| formula | symmetry | system | method | remark | result | expt. |
|---|---|---|---|---|---|---|
| BaAs2S4 | Cc | - | r2SCAN+rVV10 | - | computed smallest direct band-gap energy Eg,dir 2.33 eV | - |
| C12H24N3O12Tb | R3 | - | r2SCAN+rVV10 | 4f levels left out | E_hull 89 meV atom⁻¹; calculated density 2.14 g/cm3 | - |
| K2Mg(SO4)2·6H2O | P21/c | - | r²SCAN | - | vibrational free energy F_vib at T = 50 K 172 meV atom⁻¹; vibrational free energy F_vib at T = 100 K 171 meV atom⁻¹; vibrational free energy F_vib at T = 200 K 162 meV atom⁻¹; vibrational free energy F_vib at T = 298 K 149 meV atom⁻¹; vibrational free energy F_vib at T = 600 K 83 meV atom⁻¹; vibrational free energy F_vib at T = 1000 K -48 meV atom⁻¹ | - |
| In2S3 | P61 | - | r2SCAN+rVV10 | - | density of states effective mass for electrons 0.23 m₀; Nc at room temperature 2.8e+18 per cm³; gap to the next-higher conduction band 0.56 eV; effective hole mass 3.3 m₀; hole DOS mass mdh 3.6 m₀; effective density of states at the valence band edge at room temperature 1.7e+20 per cm³ | - |
| BiSbTe3 | No. 11 | - | r2SCAN+rVV10 | - | formation energy per atom -0.2 eV atom⁻¹ | - |
| RbPuCl6 | P-31c | - | r2SCAN+rVV10 | - | atomic volume 32 Å3/atom | - |
| Y3PdSi2 | Pnma | - | r²SCAN | the magnetic order is undecided | maximum local magnetic moment 0.10 Bohr magnetons; net magnetization 0.07 T; modulus of the electron spin polarization P(EF) 4 % | - |
| NaCr(SO4)2 | No. 147 | - | r2SCAN+U | - | net magnetization 0.24 T | - |
| Ba2SnBiAs (barium tin bismuth arsenide) | No. 11 | at 300 K | r2SCAN+rVV10 | metallic, and in good metals electrons carry most of the heat; the lattice part leaves out scattering by electrons, so may be too high | lattice thermal conductivity κL of an individual 100 nm crystallite along the a axis 0.34 W/(m K); κL along b in a single 100 nm grain 0.68 W/(m K); intragranular κ_lat along the c axis (grain size 100 nm) 0.33 W/(m K) | - |
| amorphous Hf79Zr21 oxynitride with 7% N | - | - | r2SCAN+rVV10 | a learned potential made the glass | harmonic phonon specific heat at 500 K 0.343 kJ/(kg K); harmonic phonon specific heat at 600 K 0.354 kJ/(kg K) | - |
| GaP(111)B [F-43m]/RaF2(111) [Fm-3m] interface | - | - | r2SCAN+rVV10 with HSE06 band edges | - | valence band step from the substrate to the film 2.86 eV; conduction band step from the substrate to the film -2.73 eV | - |
| cubic arsenic trioxide | - | start: r²SCAN | G0W0@r2SCAN | - | min. Eg^dir (G0W0, r2SCAN start) 6.68 eV; difference between the direct and fundamental band gaps (G0W0 from r2SCAN) 0.07 eV | band gap 4.0 eV (senarmontite type) |
| intermetallic TaNi5 | No. 12 | - | GGA-PBEsol | - | formation energy per atom -0.3 eV atom⁻¹ | - |
| Ag2CoBr4 (silver cobalt bromide) | No. 121 | - | r2SCAN+U+rVV10 shifted to the HSE06 gap | - | n⊥c (λ = 589 nm) 2.15; refractive index along the c axis at 589 nm 2.02 | - |
| Fe2Al3Si | Fd-3m | - | r²SCAN | - | mean coefficient of linear thermal expansion at 1000 K 12.1 ppm/K; mean coefficient of linear thermal expansion at 1300 K 12.0 ppm/K | - |
| Rb3Sc2NpTe6 | C2/m | - | r2SCAN+rVV10 shifted to the HSE06 gap | - | computed absorption onset energy minus bandgap 0.27 eV; lowest photon energy with direct absorption coefficient α_dir ≥ 10 μm⁻¹ 2.20 eV; direct absorption coefficient at 589 nm 6.2 per μm; ideal solar cell efficiency η (thickness L = 0.5 μm, direct absorption) 22.4 % | - |
| intermetallic Mg2NiLi | No. 225 | - | HSE | - | DOS near EF (about ±0.2 eV) 0.383 states/eV per atom; mean Fermi velocity ⟨vF⟩ 8.432 10⁵ m/s; Hill shear modulus 29.23 GPa; Young's modulus E in the Hill approximation 74.53 GPa; second-order elastic constant C11 80.46 GPa; second-order elastic constant C12 42.56 GPa | - |
| intermetallic SrInBi2 | No. 123 | - | r2SCAN+D4 | - | atomic volume 31 Å3/atom | - |
| Bi2O2(BO3) | No. 36 | - | r²SCAN | - | volume-normalised absorption cross-section of a small spherical particle in water over 400–700 nm 9.2 μm²/μm³; volume-normalised absorption cross-section of a small spherical particle in water over 700–1350 nm 14 μm²/μm³ | - |
| TaTiW2 | P4/mmm | 1 + 1 superlattice | WC | - | atomic volume 16 Å3/atom | - |
| CdCrPuO6 | P-31c | - | r2SCAN+U | - | absolute local spin moment on Cr including SOC 2.27 Bohr magnetons; absolute local spin moment on Pu including SOC 1.44 Bohr magnetons; net μ_spin (SOC) 3.93 μB per formula unit | - |
| intermetallic Ca3ScGa4 | No. 123 | - | r²SCAN | - | 3d-projected local density of states at the Fermi level per eV per calcium atom 0.31; 3d-projected local density of states at the Fermi level per eV per scandium atom 0.85; 4s-projected local density of states at the Fermi level per eV per gallium atom 0.038; 4p-projected local density of states at the Fermi level per eV per gallium atom 0.42 | - |
| Ce4CO3 | No. 166 | - | r²SCAN | - | 2p-projected electron count per O site in the occupied bands 4.7; EF-referenced center of mass of the occupied O 2p partial DOS -5.39 eV | - |
| indium(III) telluride | No. 9 | - | r2SCAN+rVV10 and r2SCAN | - | highest thickness-shear piezoelectric coupling K² 2.2 %; maximum e31,f 0.27 C m⁻²; maximum energy harvesting figure of merit 0.59 GPa | - |
| Y8SiSe3S3 | No. 166 | - | r²SCAN | - | DOS at EF 0.38 per eV per atom | - |
| Al3SbTe3 | C2221 | - | derived from a search for surface states (r2SCAN+rVV10) | - | semilocal Eg(surface)/Eg(bulk) 78 % | - |
| bilayer with ZrSeS on top of PtSeS | - | - | r2SCAN+rVV10 with HSE06 band edges | - | conduction band step from the bottom layer to the top layer -0.268 eV | - |
| 1T-palladium diselenide | - | at 15 GPa | HSE12s | - | DOS near EF (about ±0.2 eV) 0.304 states/eV per atom; mean Fermi velocity ⟨vF⟩ 6.386 10⁵ m/s | - |
| LuSc3O6 (lutetium scandium oxide) | No. 146 | - | r²SCAN | doubtful | hole effective mass mh* harmonically averaged over directions 2.003 m₀ | - |
| Cr(NH3)2HP2O7·3H2O | No. 2 | - | r2SCAN+U+rVV10 | - | elastic tensor component C24 6.7 GPa; elastic tensor component C25 -3.1 GPa; elastic tensor component C26 -1.4 GPa; elastic tensor component C34 -2.0 GPa; elastic tensor component C35 1.9 GPa; elastic tensor component C36 4.4 GPa | - |
| ordered HfTe0.25Se1.75 | No. 156 | - | HSE | - | computed smallest direct band-gap energy Eg,dir 0.98 eV; computed energy gap including spin-orbit interaction 0.60 eV | - |
| Zr2Pd2P3 (zirconium palladium phosphide) | No. 12 | - | r²SCAN | - | unscreened free-carrier plasma energy ħω_p 2.65 eV; minimum unscreened plasma energy over polarizations 2.35 eV; lowest plasmon excitation energy 19.21 eV; solar absorptance at zero transmittance 47 %; daylight transmittance of a 10 nm film 25 %; hyperbolic window width 0.00 eV | - |